Computed values

[MACE-MPA-0 (machine-learned potential)] o-HfO₂ (space group Pca2₁): volume of the conventional unit cell (Z = 4) = 134.9 Å³, volume per atom = 11.24 Å³
[DFT-r2SCAN] ordered Sn₀.₃Si₀.₇ (space group I4̄m2): conventional cell volume (20 atoms) = 479.5 Å³